Simulation summary

crystal; symmetry; case; theory; remark; result; experimental value
Pt2 Sb1 Y5(101) slab; I4/mcm; half a plane of Y termination above Y and Pt; r²SCAN; -; work function Φ 2.83 eV; -
Fe13 Ge2(10-1) slab; C2/m; -; r²SCAN; -; surface energy 2.31 J m-2; -
Au1 Zn2; Fm-3m; -; SevenNet-0 (machine-learned potential); -; cell volume per atom 19.1 Å^3/atom; -
Al2 Ca1 Zn2; I4/mmm; -; r²SCAN; -; "superconducting Tc (mu* = 0.10) 0.17 K; superconducting Tc (mu* = 0.16) 0.00 K"; -
Si2 Te3; P-31m; -; rev-vdW-DF2; -; lowest q = 0 optical phonon frequency ν_opt (minus sign if imaginary) 60.72 1/cm; -
Re2N; P63/mmc; -; r²SCAN; metallic, and in good metals electrons carry most of the heat; "Pugh's ductility index (B/G) 2.00; vl 6.11 km/s; transverse speed of sound 3.35 km/s; average acoustic velocity 3.73 km/s; θD 494 K; minimum lattice thermal conductivity κ_min 1.4 W m⁻¹ K⁻¹"; -
monoclinic YTaO4(010)/cubic C(110) heterojunction; -; -; r²SCAN+rVV10 with HSE06 band edges; -; "hole barrier from YTaO4 into C -2.57 eV; electron barrier from C into YTaO4 -2.24 eV"; -
Ga5 Gd3 O12; Ia-3d; -; r²SCAN; -; "rate of change of the band gap with pressure 35.0 meV/GPa; calculated bandgap volume deformation potential αV -6.08 eV; calculated hydrostatic deformation potential of the lowest direct gap (dE/d ln V) -6.08 eV; d ln μ/d ln V of the magnetic moment μ 0.02; bulk modulus 174 GPa"; bulk modulus = 173.02 GPa (garnet, single crystal, 293 K, Hill average of single-crystal constants, adiabatic, ultrasonic pulse)